Simulation summary

Formula; Space group; Theory; Absorption of a small sphere in water (400 to 700 nm) [μm²/μm³]; Absorption of a small sphere in water (700 to 1350 nm) [μm²/μm³]
HfOsP; No. 189; DFT (r2SCAN); 9.4; 5.2